Computed values

At the r2SCAN+rVV10 level, GeO (Pnma) shows a net magnetic moment μ of 0.00 μ_B/atom.
According to DFT-r2SCAN, Sc₄AuGeC₂ (P-6m2) has a net magnetic moment μ of 0.08 μ_B/atom.
At the r2SCAN+rVV10 level, NpSe₂BrCl (P-1) shows a net magnetic moment μ of 0.00 μ_B/atom.
At the DFT-r2SCAN level, Na₂CaSi₃B₃ (P6₃/mcm) shows a net magnetic moment μ of 0.00 μ_B/atom.
According to DFT-r2SCAN, FeRuPt4Ni4 (P4mm) (-0.75% biaxial strain in the (110) plane) has a net magnetic moment μ of 0.77 μ_B/atom.
According to r2SCAN+rVV10, the Fe-Pd-Ni compound Fe₂Pd₃Ni₃ (Pmmm) ((001) in-plane biaxial strain of -2%) has a net magnetic moment μ of 1.24 μ_B/atom.
At the DFT-r2SCAN level, Zr4MoC4 (I4/m) shows a net magnetic moment μ of 0.00 μ_B/atom.
At the r2SCAN+U level, the vanadium oxide V₂₅O₃₂ (P1) shows a net magnetic moment μ of 0.00 μ_B/atom.
According to DFT-r2SCAN, Ta3FePt (Cmme) has a net magnetic moment μ of 0.41 μ_B/atom.
According to DFT-r2SCAN, the lanthanum hafnium oxide La₂HfO₄ (R-3m) has a net magnetic moment μ of 0.00 μ_B/atom.
At the DFT-r2SCAN level, the V-W-Cr compound VWCr₂ (P-3m1) shows a net magnetic moment μ of 0.00 μ_B/atom.
According to DFT-PBEsol, a (10-10)-oriented surface of Pd-Ni-Cu compound PdNiCu₂ (R-3m) (6.0 Å thick) has a net magnetic moment μ of 0.12 μ_B/atom.
At the DFT-r2SCAN level, the mercury rhodium fluoride Hg₂RhF₈ (P-1) shows a net magnetic moment μ of 0.09 μ_B/atom.
At the r2SCAN+rVV10 level, YFeH4 (Cmcm) shows a net magnetic moment μ of 0.17 μ_B/atom.
At the r2SCAN+U level, the indium gallium neptunium iodide InGa₂NpI₆ (R3) shows a net magnetic moment μ of 0.40 μ_B/atom.
At the DFT-r2SCAN level, Ba6Zn2Ga (Immm) shows a net magnetic moment μ of 0.07 μ_B/atom.
At the DFT-r2SCAN level, the Mn-Ni compound Mn₃Ni₂ (P4/mmm) shows a net magnetic moment μ of 1.91 μ_B/atom.
At the DFT-PBEsol level, the Mn-Fe-Co-Ni compound MnFeCoNi (Pmmm) shows a net magnetic moment μ of 0.00 μ_B/atom. In the lab, MnFeCoNi (fcc, Fm-3m) shows a saturation moment per atom of 0.19 μB (as-cast, not at 0 K).
According to r2SCAN+D3(BJ), Ba₄ZrTaRu₂O₁₂ (R-3m) ((0001) in-plane biaxial strain of -1%) has a net magnetic moment μ of 0.15 μ_B/atom.
At the DFT-r2SCAN level, Fe3NbO6 (Cc) shows a net magnetic moment μ of 0.00 μ_B/atom.
At the DFT-r2SCAN level, the erbium cobalt silicide ErCoSi (Pnma) (remark: 4f moments left out) shows a net magnetic moment μ of 0.00 μ_B/atom.
At the r2SCAN+rVV10 level, C₈H₁₂CuN₆O₄ (P-1) shows a net magnetic moment μ of 0.03 μ_B/atom.
At the MS2 level, calcite-type cobalt(II) carbonate (remark: in its own antiferromagnetic order) shows a net magnetic moment μ of 0.00 μ_B/atom.
At the r2SCAN+U level, the rubidium yttrium plutonium oxide Rb₃Y₂PuO₆ (C2/m) shows a net magnetic moment μ of 0.00 μ_B/atom.